Task: estimate the r²SCAN result for Ag2YF5 [Pnma].
Answer: hull distance 37 meV/atom, E_coh 4.57 eV/atom and density ρ 6.00 g cm⁻³

Q: What does r2SCAN+rVV10 give for C10H12CuN4O4 [P2_1/c]?
A: The hull distance is 228 meV/atom, the E_coh is 4.80 eV/atom and the density ρ is 1.82 g cm⁻³.

Q: What does r2SCAN+U give for RuNiLi4O6 [C2]?
A: The hull distance is 1 meV/atom and the density ρ is 4.54 g cm⁻³.

Task: estimate the r²SCAN result for Na6Cd7S10 [Cm].
Answer: hull distance 14 meV/atom, E_coh 2.89 eV/atom and density ρ 3.80 g cm⁻³

Q: What does r²SCAN give for Cu6La2CaBa3O13 [Cm]?
A: The hull distance is 22 meV/atom, the E_coh is 5.12 eV/atom and the density ρ is 6.15 g cm⁻³.

Task: estimate the r²SCAN result for Cd2Si2As3P [C2].
Answer: hull distance 3 meV/atom, E_coh 3.16 eV/atom and density ρ 4.80 g cm⁻³

Task: estimate the r2SCAN+rVV10 result for C12H16O2 [P-1].
Answer: hull distance 152 meV/atom, E_coh 4.71 eV/atom and density ρ 1.35 g cm⁻³

Task: estimate the r²SCAN result for Si2BAs [I-42d].
Answer: hull distance 20 meV/atom, E_coh 4.69 eV/atom and density ρ 3.63 g cm⁻³

Q: What does r²SCAN give for Ti3O3N2 [Cmc2_1]?
A: The hull distance is 60 meV/atom, the E_coh is 6.58 eV/atom and the density ρ is 3.97 g cm⁻³.

Task: estimate the r2SCAN+rVV10 result for PuPbTl2Br8 [P2/m].
Answer: hull distance 80 meV/atom, E_coh 3.14 eV/atom, density ρ 5.57 g cm⁻³ and DFT+SOC formation energy -1.151 eV/atom

Task: estimate the r²SCAN result for Ag3Cu3P2S8 [P1].
Answer: hull distance 6 meV/atom, E_coh 3.48 eV/atom and density ρ 4.50 g cm⁻³

Task: estimate the r2SCAN+U+rVV10 result for CoC2O4·4H2O [P-1].
Answer: hull distance 29 meV/atom and density ρ 2.17 g cm⁻³

Task: estimate the r2SCAN+rVV10 result for NpO2Br2 [I4/mmm].
Answer: hull distance 126 meV/atom, E_coh 4.81 eV/atom, density ρ 5.53 g cm⁻³ and DFT+SOC formation energy -2.150 eV/atom

Task: estimate the r²SCAN result for TiPO4F [C2/c].
Answer: hull distance 0.0 meV/atom, E_coh 5.85 eV/atom and density ρ 3.21 g cm⁻³

Q: What does r2SCAN+rVV10 give for Cs5KBi2 [P-6m2]?
A: The hull distance is 24 meV/atom, the E_coh is 1.76 eV/atom, the density ρ is 4.30 g cm⁻³ and the DFT+SOC formation energy is -0.516 eV/atom.

Task: estimate the r2SCAN+rVV10 result for LiY2AgTe4 [P2/m].
Answer: hull distance 33 meV/atom, E_coh 4.21 eV/atom, density ρ 5.82 g cm⁻³ and DFT+SOC formation energy -1.266 eV/atom

Q: What does r2SCAN+U give for Co2CuBaF8 [P-1]?
A: The hull distance is 109 meV/atom and the density ρ is 4.48 g cm⁻³.

Q: What does r2SCAN+U give for Gd3VO8H3 [P2_1/m]?
A: The hull distance is 0.0 meV/atom and the density ρ is 6.44 g cm⁻³.

Q: What does r²SCAN give for Cs2RuCl2F4 [Fmmm]?
A: The hull distance is 9 meV/atom, the E_coh is 3.78 eV/atom and the density ρ is 4.07 g cm⁻³.

Q: What does r²SCAN give for SnAg3Y3S8 [R-3m]?
A: The hull distance is 43 meV/atom, the E_coh is 4.50 eV/atom, the density ρ is 4.73 g cm⁻³ and the DFT+SOC formation energy is -1.305 eV/atom.

Q: What does r²SCAN give for TlHCO2 [Pnna]?
A: The hull distance is 106 meV/atom, the E_coh is 4.49 eV/atom, the density ρ is 5.32 g cm⁻³ and the DFT+SOC formation energy is -0.909 eV/atom.

Experimentally, Er2Ge2O7 (P41212) has a density of 6.99 g/cm³ (directly measured density).
Task: estimate the r²SCAN result for erbium pyrogermanate (Er2Ge2O7) (remark: 4f levels left out).
Answer: hull distance 16 meV/atom and density ρ 7.00 g cm⁻³

Q: What does r²SCAN give for BiAgO2 [C2/m]?
A: The hull distance is 51 meV/atom, the E_coh is 3.52 eV/atom, the density ρ is 7.84 g cm⁻³ and the DFT+SOC formation energy is -0.705 eV/atom.

Q: What does r²SCAN give for MnMg3N3 [P6_3/mmc]?
A: The hull distance is 119 meV/atom, the E_coh is 3.99 eV/atom and the density ρ is 3.22 g cm⁻³.

Task: estimate the r2SCAN+rVV10 result for Rb3Sc2USe6 [C2/m].
Answer: hull distance 12 meV/atom, E_coh 4.53 eV/atom and density ρ 5.09 g cm⁻³

Q: What does r2SCAN+rVV10 give for Cs2(SeH)I [P21/m]?
A: The hull distance is 10 meV/atom, the E_coh is 2.86 eV/atom, the density ρ is 4.42 g cm⁻³ and the DFT+SOC formation energy is -1.240 eV/atom.

Task: estimate the r2SCAN+rVV10 result for SrBa3S [Pm-3m].
Answer: hull distance 105 meV/atom, E_coh 3.24 eV/atom and density ρ 3.46 g cm⁻³

Task: estimate the r²SCAN result for Ti2KH2F11 [P-1].
Answer: hull distance 0.0 meV/atom, E_coh 4.67 eV/atom and density ρ 2.62 g cm⁻³

Q: What does r2SCAN+rVV10 give for C6HCl6N [Pbcm]?
A: The hull distance is 133 meV/atom, the E_coh is 4.49 eV/atom and the density ρ is 2.06 g cm⁻³.

Task: estimate the r2SCAN+rVV10 result for Cs3HClF [P2_1/m].
Answer: hull distance 58 meV/atom, E_coh 2.94 eV/atom and density ρ 3.82 g cm⁻³

Task: estimate the r2SCAN+rVV10 result for PaZnCl6 [C2/m].
Answer: hull distance 71 meV/atom, E_coh 3.95 eV/atom, density ρ 4.05 g cm⁻³ and DFT+SOC formation energy -1.896 eV/atom

Q: What does r²SCAN give for CuSr2O2Cl [R-3m]?
A: The hull distance is 0.0 meV/atom, the E_coh is 4.80 eV/atom and the density ρ is 3.99 g cm⁻³.